{"formula": "La3Ag2Ga7", "sg": "No. 166", "xc": "r²SCAN", "real part of the dielectric function at 633 nm": -3.3, "ε_2 at 633 nm": 30}
{"formula": "CaAgZn", "sg": "No. 46", "xc": "r²SCAN", "real part of the dielectric function at 633 nm": -13, "ε_2 at 633 nm": 15}
{"formula": "Pd5Zn2Al", "sg": "No. 139", "xc": "r²SCAN", "real part of the dielectric function at 633 nm": -8.6, "ε_2 at 633 nm": 22}
{"formula": "Rh2AuZn9", "sg": "P4/mmm", "xc": "r²SCAN", "real part of the dielectric function at 633 nm": -8.7, "ε_2 at 633 nm": 12}
{"formula": "CaLaSn", "sg": "I4/mmm", "xc": "r²SCAN", "real part of the dielectric function at 633 nm": 4.5, "ε_2 at 633 nm": 17}
{"formula": "Mg2Pd4InSb", "sg": "No. 166", "xc": "r²SCAN", "real part of the dielectric function at 633 nm": -5.1, "ε_2 at 633 nm": 4.6}
{"formula": "Ba3Ag9In2", "sg": "No. 71", "xc": "r²SCAN", "real part of the dielectric function at 633 nm": -9.4, "ε_2 at 633 nm": 13}
{"formula": "HfZrMoAu", "sg": "No. 99", "xc": "r²SCAN", "real part of the dielectric function at 633 nm": 3.4, "ε_2 at 633 nm": 19}
{"formula": "LaAg3Sn2", "sg": "No. 12", "xc": "r²SCAN", "real part of the dielectric function at 633 nm": 1.1, "ε_2 at 633 nm": 24}
{"formula": "FeAl3Si2", "sg": "No. 108", "xc": "r²SCAN", "real part of the dielectric function at 633 nm": 19, "ε_2 at 633 nm": 33}
{"formula": "Sr3Rh4As4", "sg": "Pmmm", "xc": "r²SCAN", "real part of the dielectric function at 633 nm": -0.73, "ε_2 at 633 nm": 15}
{"formula": "La2Ag5Al5", "sg": "Pmmm", "xc": "r²SCAN", "real part of the dielectric function at 633 nm": -1.6, "ε_2 at 633 nm": 24}
{"formula": "Ta4MnFe3", "sg": "P4/mmm", "xc": "r²SCAN", "real part of the dielectric function at 633 nm": 11, "ε_2 at 633 nm": 28}
{"formula": "V3Mn4Ge", "sg": "No. 47", "xc": "r²SCAN", "real part of the dielectric function at 633 nm": 6.7, "ε_2 at 633 nm": 24}
{"formula": "NbRuB", "sg": "Pmma", "xc": "r²SCAN", "real part of the dielectric function at 633 nm": 15, "ε_2 at 633 nm": 34}
{"formula": "Y2Rh3Ir2B4", "sg": "No. 69", "xc": "r²SCAN", "real part of the dielectric function at 633 nm": 1.0, "ε_2 at 633 nm": 21}
{"formula": "SrAgIn11", "sg": "C2/m", "xc": "r²SCAN", "real part of the dielectric function at 633 nm": -32, "ε_2 at 633 nm": 25}
{"formula": "Sr2Al2Si3", "sg": "C2/m", "xc": "r²SCAN", "real part of the dielectric function at 633 nm": 14, "ε_2 at 633 nm": 12}
{"formula": "ordered LaMg0.25Zn0.75", "sg": "No. 47", "xc": "r²SCAN", "real part of the dielectric function at 633 nm": -4.0, "ε_2 at 633 nm": 22}
{"formula": "TiTaN", "sg": "No. 123", "xc": "r²SCAN", "real part of the dielectric function at 633 nm": 5.7, "ε_2 at 633 nm": 19}
{"formula": "NiZn2Al6", "sg": "No. 189", "xc": "r²SCAN", "real part of the dielectric function at 633 nm": -20, "ε_2 at 633 nm": 43}
{"formula": "CaMg2Al", "sg": "No. 63", "xc": "r²SCAN", "real part of the dielectric function at 633 nm": -17, "ε_2 at 633 nm": 26}
{"formula": "Mg3Pt", "sg": "No. 185", "xc": "r²SCAN", "real part of the dielectric function at 633 nm": -8.6, "ε_2 at 633 nm": 15}
{"formula": "CaNi2CuGa4", "sg": "No. 166", "xc": "r²SCAN", "real part of the dielectric function at 633 nm": -2.8, "ε_2 at 633 nm": 11}